Calculated properties

WVN3 (space group No. 29) by r²SCAN+rVV10 => unit cell volume 382.4 Å³, number of atoms in the cell 40
TiSi (space group Fm-3m) by SCAN => volume of the conventional unit cell 130.8 Å³, number of formula units Z 4
In3ZnMg2Sr2Si4 (space group No. 8) by DFT-HSE06 => cell volume 549.0 Å³, number of atoms in the cell 24, volume per atom 22.88 Å³
HfBa2O4 (space group No. 139) by PET-MAD-S 1.6 (machine-learned potential) => volume of the conventional unit cell 233.6 Å³, number of formula units Z 2, volume per atom 16.68 Å³